At the r2SCAN+U level, Sr₆YCr(BO₃)₆ in R3̄ (evaluated at temperature T = 300 K) shows a cubic forces at classical thermal displacements percent of harmonic of 14, a four phonon percent of heat carrying phonons scattering of 8 and a tunnelling percent of conductivity of 17.